Formula; Symmetry; Case; Theory; Result
SrPd2Si; Cmcm; -; r²SCAN; "number of electrons in occupied 4d states per Pd atom 9.4; band center ε_4d − EF of occupied Pd states -3.53 eV; number of electrons in occupied 3p states per Si atom 3.1; band center ε_3p − EF of occupied Si states -3.51 eV"
FePd2Cu; I4/mmm; spins up-up-down-down; LDA; "largest atomic spin magnetic moment 2.960 μB; energy referenced to the calculation started from parallel spins 82.03 meV per Fe atom"